First-principles data

We ran DFT-r2SCAN on InGaAl2O6 in R3, rhombohedral and found that its conventional cell volume (hexagonal axes) is 292.7 Å³ and its number of formula units Z is 3.
We ran PET-OMAD-S (machine-learned potential) on WAlGe in I4mm, tetragonal and found that its conventional cell volume (6 atoms) is 89.10 Å³ and its volume per atom is 14.85 Å³.
We ran DFT (LDA) on CoCu2 in Fm-3m, cubic and found that its conventional cell volume (12 atoms) is 151.7 Å³.
We ran DFT-r2SCAN on V9CoAl2 in P-3c1 and found that its conventional cell volume is 316.6 Å³ and its number of atoms in the cell is 24.
When Ag2In in P63/mmc is calculated with DFT-r2SCAN, the conventional cell volume (Z = 2) is 114.7 Å³ and the volume per atom is 19.12 Å³.
When Th2NAsO in P3m1, trigonal is calculated with DFT-PBEsol, the conventional cell volume is 96.82 Å³ and the number of formula units Z is 1.
When KHf2S4 in P21/m, monoclinic is calculated with DFT-PBEsol, the conventional cell volume is 342.9 Å³ and the number of atoms in the cell is 14.
We ran DFT-PBEsol on half-Heusler ScPtSb in F-43m and found that its conventional cell volume (12 atoms) is 251.5 Å³.
We ran SevenNet-l3i5+D3(BJ) (machine-learned potential) on GaTaO4 in C2/m and found that its conventional cell volume (24 atoms) is 304.8 Å³.
When ErCuAs2 in P4/nmm, tetragonal is calculated with r2SCAN+rVV10, the conventional cell volume (Z = 2) is 143.9 Å³ and the volume per atom is 17.99 Å³.
We ran DFT (LDA) on TaNbN2 in Imm2, orthorhombic and found that its conventional cell volume is 83.66 Å³, its number of formula units Z is 2 and its volume per atom is 10.46 Å³.
We ran DFT (LDA) on gamma-germanium(IV) nitride in Fd-3m, cubic and found that its conventional cell volume is 548.1 Å³, its number of formula units Z is 8 and its volume per atom is 9.788 Å³.
We ran DFT-HSE06 on NiAg in R-3m and found that its conventional cell volume (hexagonal axes, Z = 6) is 175.1 Å³.
We ran r2SCAN+D3(BJ) on Mg2CuGaSe4 in I-4, tetragonal and found that its conventional cell volume (Z = 2) is 378.8 Å³ and its volume per atom is 23.68 Å³.
We ran DFT-r2SCAN on W3Pt2Ni in P4/mmm, tetragonal and found that its conventional cell volume (6 atoms) is 87.21 Å³ and its volume per atom is 14.53 Å³.
We ran DFT-r2SCAN on Co3Ga in Pm-3m and found that its conventional cell volume is 46.36 Å³, its number of formula units Z is 1 and its volume per atom is 11.59 Å³.